{"formula": "hexagonal Nb4AlC3", "sg": "P6_3/mmc", "xc": "r2SCANh", "cell volume [Å³]": 206.1, "number of atoms in the cell": 16}
{"formula": "tetragonal ZnRh3", "sg": "I4/mmm", "xc": "r2SCAN+rVV10", "unit cell volume [Å³]": 108.3, "number of formula units Z": 2}